Task: estimate the PET-OMAD-S (machine-learned potential) result for Bi1 La1 Rb2 S1 Te3 (Pm).
Answer: cell volume 291.4 Å³, number of atoms in the cell 8 and volume per atom 36.43 Å³

Q: What does r2SCAN+rVV10 give for As2 Cs1 Rh2 (I4/mmm)?
A: The cell volume (Z = 2) is 234.5 Å³.

Q: What does HSE06 give for zinc-blende BeS?
A: The cell volume is 115.0 Å³ and the number of formula units Z is 4.

Task: estimate the PBEsol result for Zn3In2Se6 (R3).
Answer: cell volume (hexagonal axes, Z = 3) 821.7 Å³ and volume per atom 24.90 Å³

Q: What does vdW-DF-C09 give for Bi1 Cl1 S1 (P2₁/m)?
A: The cell volume (6 atoms) is 164.9 Å³ and the volume per atom is 27.49 Å³.

Q: What does r2SCAN give for As3 C3 Hf4 Mo2 (C2/c)?
A: The cell volume (Z = 4) is 712.3 Å³ and the volume per atom is 14.84 Å³.

Task: estimate the r2SCAN+rVV10 result for P4 S3 (R3m).
Answer: cell volume (hexagonal axes) 505.1 Å³ and number of atoms in the cell 21

Q: What does r2SCAN give for Cd2 Ga1 Li1 Te4 (I4̄2m)?
A: The cell volume is 523.2 Å³, the number of formula units Z is 2 and the volume per atom is 32.70 Å³.

Q: What does r2SCAN give for Al2 Mg1 Si2 (P3̄m1)?
A: The cell volume is 95.40 Å³ and the number of atoms in the cell is 5.

Task: estimate the r2SCAN result for rock-salt CaO (Fm3̄m).
Answer: cell volume 111.2 Å³, number of formula units Z 4 and volume per atom 13.90 Å³

Task: estimate the PBEsol result for γ-Ge₃N₄ (Fd3̄m).
Answer: cell volume (Z = 8) 557.4 Å³

Q: What does r2SCAN+U give for SrMn2O4 (Pmmn)?
A: The cell volume (Z = 4) is 372.4 Å³.

Task: estimate the MACE-MPA-0 (machine-learned potential) result for Mo1 Nb1 W2 (Imm2).
Answer: cell volume (Z = 4) 262.4 Å³ and volume per atom 16.40 Å³

Task: estimate the PET-OMAD-S (machine-learned potential) result for Pb2 S3 Sr1 (P3̄m1).
Answer: cell volume 157.1 Å³ and number of atoms in the cell 6

Task: estimate the PBEsol result for LaPt5 (P6/mmm).
Answer: cell volume 110.4 Å³ and number of formula units Z 1

Q: What does r2SCAN+U give for Mo1 Nb2 O6 (P2/c)?
A: The cell volume is 214.7 Å³, the number of formula units Z is 2 and the volume per atom is 11.93 Å³.